| Crystal | Symmetry | Method | Fermi-level density of states [per eV per atom] |
|---|---|---|---|
| ScMn6Sn4Ge2 (scandium manganese tin germanide) | P6/mmm, #191 | r2SCAN meta-GGA | 0.55 |
| CuAg12Au5 intermetallic | C2/m, #12 | r2SCAN meta-GGA | 0.23 |
| Zr4Co3Ru intermetallic | Pmmm, #47 | r2SCAN meta-GGA | 0.58 |
| V2Rh3Ir3 | Amm2 | r2SCAN meta-GGA | 0.45 |
| ordered BaCu2Sb1.5As0.5 | P-4m2, #115 | r2SCAN meta-GGA | 0.34 |
| V2Rh6Ir | C2/m | r2SCAN meta-GGA | 0.99 |
| ScMg2Rh4In | P4/mmm | r2SCAN meta-GGA | 0.36 |
| Ca8Ga2Si (calcium gallium silicide) | C2/m, #12 | r2SCAN meta-GGA | 0.38 |
| YAg4Zn intermetallic | C2/m, #12 | r2SCAN meta-GGA | 0.37 |
| HfTiZnAl intermetallic | P4mm, #99 | r2SCAN meta-GGA | 0.57 |
| Fe3Ni12Cu intermetallic | P4/mmm, #123 | r2SCAN meta-GGA | 0.62 |
| NbVCP | P-6m2, #187 | r2SCAN meta-GGA | 0.37 |
| SrRhGa4Ge2 (strontium rhodium gallium germanide) | P4/mmm, #123 | r2SCAN meta-GGA | 0.23 |
| SrLaAg3 intermetallic | Cmcm, #63 | r2SCAN meta-GGA | 0.55 |
| TiPt3Al intermetallic | C2/c, #15 | r2SCAN meta-GGA | 0.37 |
| La4Ni2GaGe4 (lanthanum nickel gallium germanide) | C2/m, #12 | r2SCAN meta-GGA | 0.50 |
| Ti3Rh2Si3 (titanium rhodium silicide) | Cmcm, #63 | r2SCAN meta-GGA | 0.66 |
| Sr21In8Pb7 intermetallic | Fm-3m, #225 | r2SCAN meta-GGA | 0.67 |
| Ta2Ge (tantalum germanide) | I4/mcm, #140 | r2SCAN meta-GGA | 0.59 |
| BaCo2Ge2 (barium cobalt germanide) | Fddd, #70 | r2SCAN meta-GGA | 0.47 |
| Mg6Ga5Bi intermetallic | Cmmm, #65 | r2SCAN meta-GGA | 0.36 |
| Ca2Au2Sb | Immm | r²SCAN+rVV10 | 0.41 |
| YTa4C4 | I4/m | r2SCAN meta-GGA | 0.21 |
| CrRuRh4 intermetallic | C2/m, #12 | r2SCAN meta-GGA | 0.90 |